{"compound": "2Ha-TaSe2", "method": "r2SCAN+rVV10", "⟨V_Bader⟩(Ta) [Å3]": 13.9, "⟨V_Bader⟩(Se) [Å3]": 26.7}
{"compound": "Sr2InBi2", "space_group": "Cmc2_1", "method": "r2SCAN+rVV10", "⟨V_Bader⟩(Sr) [Å3]": 22.4, "⟨V_Bader⟩(In) [Å3]": 30.3, "⟨V_Bader⟩(Bi) [Å3]": 51.0}
{"compound": "Sc8Rh2Al", "space_group": "Imm2", "method": "r2SCAN meta-GGA", "⟨V_Bader⟩(Sc) [Å3]": 13.9, "⟨V_Bader⟩(Rh) [Å3]": 40.2, "⟨V_Bader⟩(Al) [Å3]": 38.6}
{"compound": "Y2FeCo2", "space_group": "Immm", "method": "r2SCAN meta-GGA", "⟨V_Bader⟩(Y) [Å3]": 16.1, "⟨V_Bader⟩(Fe) [Å3]": 19.0, "⟨V_Bader⟩(Co) [Å3]": 19.6}
{"compound": "Sc3Rh2Au", "space_group": "P4/mmm", "method": "r2SCAN meta-GGA", "⟨V_Bader⟩(Sc) [Å3]": 10.4, "⟨V_Bader⟩(Rh) [Å3]": 23.9, "⟨V_Bader⟩(Au) [Å3]": 26.1}
{"compound": "CaLa4Bi5", "space_group": "Immm", "method": "r2SCAN+rVV10", "⟨V_Bader⟩(Ca) [Å3]": 16.0, "⟨V_Bader⟩(La) [Å3]": 25.2, "⟨V_Bader⟩(Bi) [Å3]": 48.7}
{"compound": "Zr2PtAuAl2", "space_group": "P-6m2", "method": "r2SCAN meta-GGA", "⟨V_Bader⟩(Zr) [Å3]": 14.4, "⟨V_Bader⟩(Pt) [Å3]": 30.9, "⟨V_Bader⟩(Au) [Å3]": 30.0, "⟨V_Bader⟩(Al) [Å3]": 9.1}
{"compound": "Fe6RhIr3", "space_group": "P21/m", "method": "r2SCAN meta-GGA", "⟨V_Bader⟩(Fe) [Å3]": 10.3, "⟨V_Bader⟩(Rh) [Å3]": 16.3, "⟨V_Bader⟩(Ir) [Å3]": 18.1}